DFT results

formula; symmetry; method; remark; magnetic moment [μB per formula unit]
Ti2HoNaO6; Pm; DFT-r2SCAN; 4f moments left out; 0.00
Ga2MnS2Se2; P1; DFT-r2SCAN; other calculations of this phase find no net moment; 5.00
rock-salt europium monotelluride; Fm-3m; vdW-DF3-opt2; -; 6.99
NpCs2Br4Cl2; C2/m; r2SCAN+rVV10; -; 0.00